compound, symmetry, theory, result
tetragonal MgSnN2, "I-42d, no. 122", r2SCAN meta-GGA, field gradient Vzz (N) -4.67 ×10²¹ V/m²; field gradient's asymmetry (N) 0.83; quadrupole coupling size (N) 2.31 MHz; highest NQR line (N) 2.21 MHz
rhombohedral ordered Ga0.5Al0.5P, "R3m, no. 160", r2SCAN meta-GGA, field gradient Vzz (Ga) 0.194 ×10²¹ V/m²; field gradient's asymmetry (Ga) 0.00; quadrupole coupling size (Ga) 0.804 MHz; highest NQR line (Ga) 0.402 MHz; field gradient Vzz (Al) 0.00 ×10²¹ V/m²
monoclinic La4RuGe, "C2/c, no. 15", r2SCAN meta-GGA, field gradient Vzz (Ru) 15.0 ×10²¹ V/m²; field gradient's asymmetry (Ru) 0.06; quadrupole coupling size (Ru) 167 MHz; highest NQR line (Ru) 49.9 MHz; field gradient Vzz (Ge) 6.71 ×10²¹ V/m²; field gradient's asymmetry (Ge) 0.39
trigonal LaScPd2Zn2, "P-3m1, no. 164", r2SCAN meta-GGA, field gradient Vzz (Zn) 6.41 ×10²¹ V/m²; field gradient's asymmetry (Zn) 0.00; quadrupole coupling size (Zn) 18.9 MHz; highest NQR line (Zn) 5.68 MHz
monoclinic ZrS3, "P21/m, no. 11", r2SCAN+rVV10, field gradient Vzz (Zr) 1.00 ×10²¹ V/m²; field gradient's asymmetry (Zr) 0.40; quadrupole coupling size (Zr) 4.26 MHz; highest NQR line (Zr) 1.24 MHz
PuAu2Si2, I4/mmm, r2SCAN meta-GGA, field gradient Vzz (Si) 0.70 ×10²¹ V/m²; field gradient's asymmetry (Si) 0.14
trigonal NaCaAcBr6, "P-31c, no. 163", r2SCAN+rVV10, field gradient Vzz (Na) 0.115 ×10²¹ V/m²; field gradient's asymmetry (Na) 0.00; quadrupole coupling size (Na) 0.290 MHz; highest NQR line (Na) 0.145 MHz; field gradient Vzz (Ca) 0.22 ×10²¹ V/m²; field gradient's asymmetry (Ca) 0.00
orthorhombic C3H8N2O6Zn, "P212121, no. 19", r2SCAN+rVV10, field gradient Vzz (Zn) 1.72 ×10²¹ V/m²; field gradient's asymmetry (Zn) 0.14; quadrupole coupling size (Zn) 5.08 MHz; highest NQR line (Zn) 1.52 MHz
tetragonal ordered Mg0.5Cd0.5Te, "I-42d, no. 122", r2SCAN+rVV10, field gradient Vzz (Mg) -0.054 ×10²¹ V/m²; field gradient's asymmetry (Mg) 0.00; quadrupole coupling size (Mg) 0.260 MHz; highest NQR line (Mg) 0.078 MHz; field gradient Vzz (Cd) 0.18 ×10²¹ V/m²; field gradient's asymmetry (Cd) 0.00
tetragonal TaCu2Zn3, "P4/mmm, no. 123", r2SCAN meta-GGA, field gradient Vzz (Ta) 19.7 ×10²¹ V/m²; field gradient's asymmetry (Ta) 0.00; quadrupole coupling size (Ta) 1508 MHz; highest NQR line (Ta) 323 MHz; field gradient Vzz (Cu) 0.73 ×10²¹ V/m²; field gradient's asymmetry (Cu) 0.00
AgRhSnS3, Cmcm, r2SCAN meta-GGA, field gradient Vzz (Ag) -11.4 ×10²¹ V/m²; field gradient's asymmetry (Ag) 0.74; field gradient Vzz (Rh) 5.72 ×10²¹ V/m²; field gradient's asymmetry (Rh) 0.62; field gradient Vzz (Sn) -19.3 ×10²¹ V/m²; field gradient's asymmetry (Sn) 0.17
rhombohedral Ag3ZnCr8Se16, "R3m, no. 160", r2SCAN meta-GGA, field gradient Vzz (Zn) 0.14 ×10²¹ V/m²; field gradient's asymmetry (Zn) 0.00; quadrupole coupling size (Zn) 0.423 MHz; highest NQR line (Zn) 0.127 MHz
orthorhombic IrCu4Zn, "Cmmm, no. 65", r2SCAN meta-GGA, field gradient Vzz (Zn) 5.33 ×10²¹ V/m²; field gradient's asymmetry (Zn) 0.03; quadrupole coupling size (Zn) 15.7 MHz; highest NQR line (Zn) 4.72 MHz
orthorhombic Y3ZrN4, "Cmmm, no. 65", r2SCAN meta-GGA, field gradient Vzz (Zr) -2.03 ×10²¹ V/m²; field gradient's asymmetry (Zr) 0.58; quadrupole coupling size (Zr) 8.62 MHz; highest NQR line (Zr) 2.45 MHz
trigonal Cs3SrNp2O9, "P3m1, no. 156", r2SCAN+U, field gradient Vzz (Sr) -1.69 ×10²¹ V/m²; field gradient's asymmetry (Sr) 0.00; quadrupole coupling size (Sr) 12.5 MHz; highest NQR line (Sr) 2.08 MHz
rhombohedral Na2PbMnBr6, "R3, no. 146", r2SCAN+U+rVV10, field gradient Vzz (Pb) 1.70 ×10²¹ V/m²; field gradient's asymmetry (Pb) 0.03; field gradient Vzz (Mn) 0.072 ×10²¹ V/m²; field gradient's asymmetry (Mn) 0.01; quadrupole coupling size (Mn) 0.574 MHz; highest NQR line (Mn) 0.172 MHz
orthorhombic Rb2NaU2O7, "Cmcm, no. 63", r2SCAN+U, field gradient Vzz (Na) -0.056 ×10²¹ V/m²; field gradient's asymmetry (Na) 0.49; quadrupole coupling size (Na) 0.142 MHz; highest NQR line (Na) 0.074 MHz
Ba2PbB2S6, C2/m, r2SCAN+rVV10, field gradient Vzz (B) 2.37 ×10²¹ V/m²; field gradient's asymmetry (B) 0.06; quadrupole coupling size (B) 2.33 MHz; highest NQR line (B) 1.16 MHz
tetragonal Ni2CuIn, "I4/mmm, no. 139", r2SCAN meta-GGA, field gradient Vzz (Ni) 1.91 ×10²¹ V/m²; field gradient's asymmetry (Ni) 0.00; quadrupole coupling size (Ni) 7.47 MHz; highest NQR line (Ni) 3.74 MHz; field gradient Vzz (Cu) -1.75 ×10²¹ V/m²; field gradient's asymmetry (Cu) 0.00
K2ReI2Br4, C2/m, r2SCAN+rVV10, field gradient Vzz (Br) 31.4 ×10²¹ V/m²; field gradient's asymmetry (Br) 0.02; quadrupole coupling size (Br) 235 MHz; highest NQR line (Br) 117 MHz
tetragonal Ca2TaPt4Ga3, "P-4m2, no. 115", r2SCAN meta-GGA, field gradient Vzz (Ca) 0.82 ×10²¹ V/m²; field gradient's asymmetry (Ca) 0.63; quadrupole coupling size (Ca) 0.813 MHz; highest NQR line (Ca) 0.167 MHz; field gradient Vzz (Ta) 8.01 ×10²¹ V/m²; field gradient's asymmetry (Ta) 0.00
C13H18ClNO2, P-1, r2SCAN+rVV10, field gradient Vzz (N) 2.95 ×10²¹ V/m²; field gradient's asymmetry (N) 0.56; quadrupole coupling size (N) 1.46 MHz; highest NQR line (N) 1.30 MHz; field gradient Vzz (Cl) 34.6 ×10²¹ V/m²; field gradient's asymmetry (Cl) 0.13
rhombohedral Sc2InS, "R-3m, no. 166", r2SCAN meta-GGA, field gradient Vzz (Sc) 0.22 ×10²¹ V/m²; field gradient's asymmetry (Sc) 0.00; quadrupole coupling size (Sc) 1.18 MHz; highest NQR line (Sc) 0.252 MHz; field gradient Vzz (In) -26.0 ×10²¹ V/m²; field gradient's asymmetry (In) 0.00
orthorhombic La3Ru2Pd2Ge4, "Immm, no. 71", r2SCAN meta-GGA, field gradient Vzz (Ru) 8.66 ×10²¹ V/m²; field gradient's asymmetry (Ru) 0.11; quadrupole coupling size (Ru) 96.4 MHz; highest NQR line (Ru) 28.8 MHz; field gradient Vzz (Pd) 16.2 ×10²¹ V/m²; field gradient's asymmetry (Pd) 0.10
orthorhombic ordered MnNiGe0.5Si0.5, "Pmc21, no. 26", r2SCAN meta-GGA, field gradient Vzz (Ge) 1.53 ×10²¹ V/m²; field gradient's asymmetry (Ge) 0.80; quadrupole coupling size (Ge) 7.26 MHz; highest NQR line (Ge) 1.14 MHz; field gradient Vzz (Si) 0.95 ×10²¹ V/m²; field gradient's asymmetry (Si) 0.34
Ca2HfZrP4, P2/m, r2SCAN meta-GGA, field gradient Vzz (Hf) -4.26 ×10²¹ V/m²; field gradient's asymmetry (Hf) 0.06; quadrupole coupling size (Hf) 347 MHz; highest NQR line (Hf) 74.3 MHz; field gradient Vzz (Zr) -1.82 ×10²¹ V/m²; field gradient's asymmetry (Zr) 0.02
trigonal MnSbTe, "P3m1, no. 156", r2SCAN+rVV10, field gradient Vzz (Mn) 0.29 ×10²¹ V/m²; field gradient's asymmetry (Mn) 0.00; quadrupole coupling size (Mn) 2.28 MHz; highest NQR line (Mn) 0.685 MHz; field gradient Vzz (Sb) 12.3 ×10²¹ V/m²; field gradient's asymmetry (Sb) 0.00
orthorhombic MgHfZnSn, "Pmmm, no. 47", r2SCAN meta-GGA, field gradient Vzz (Mg) 1.59 ×10²¹ V/m²; field gradient's asymmetry (Mg) 0.54; quadrupole coupling size (Mg) 7.65 MHz; highest NQR line (Mg) 2.18 MHz; field gradient Vzz (Hf) -4.71 ×10²¹ V/m²; field gradient's asymmetry (Hf) 0.84
CaLaMg4, Imm2, r2SCAN meta-GGA, field gradient Vzz (Ca) -1.75 ×10²¹ V/m²; field gradient's asymmetry (Ca) 0.11; quadrupole coupling size (Ca) 1.73 MHz; highest NQR line (Ca) 0.371 MHz; field gradient Vzz (La) 6.23 ×10²¹ V/m²; field gradient's asymmetry (La) 0.05
trigonal Ba3YHf2O9, "P-3m1, no. 164", r2SCAN meta-GGA, field gradient Vzz (Y) -1.32 ×10²¹ V/m²; field gradient's asymmetry (Y) 0.00; field gradient Vzz (Hf) 1.22 ×10²¹ V/m²; field gradient's asymmetry (Hf) 0.00; quadrupole coupling size (Hf) 99.3 MHz; highest NQR line (Hf) 21.3 MHz
tetragonal Ti3Ir4In, "P4/mmm, no. 123", r2SCAN meta-GGA, field gradient Vzz (In) 2.86 ×10²¹ V/m²; field gradient's asymmetry (In) 0.00; quadrupole coupling size (In) 53.5 MHz; highest NQR line (In) 8.91 MHz
orthorhombic HfTi2NiIr2Al3, "Amm2, no. 38", r2SCAN meta-GGA, field gradient Vzz (Ti) 3.67 ×10²¹ V/m²; field gradient's asymmetry (Ti) 0.28